compound & space group & theory & formation energy [eV/atom] \\
\hline
Ti$_2$AlSb$_3$ & #115 & r²SCAN & -0.41 \\
SrSnSe$_2$ & #31 & r2SCAN+rVV10 & -1.38 \\
GaAlSiO$_4$ & #173 & r²SCAN & -2.57 \\
Cs4CaMg3F12 & R-3m & r²SCAN & -3.58 \\
CaAu$_5$ & #216 & r²SCAN & -0.44 \\
Ho3WN4 & Pm-3m & r²SCAN & -1.41 \\
LaMo$_2$B$_2$ & #139 & PET-OMat-S (machine-learned potential) & -0.10 \\
WTaC & R3m & PBEsol & -0.29 \\
WMo$_2$Te$_6$ & #187 & HSE06+D3 & -0.25 \\
Fe$_3$W$_7$N$_{12}$ & #12 & r²SCAN & -0.47 \\
Ag2BaSiS4 & I-42m & r2SCAN+rVV10 & -1.07 \\
Ir2NiCoAl4 & Cmmm & LDA & -0.82 \\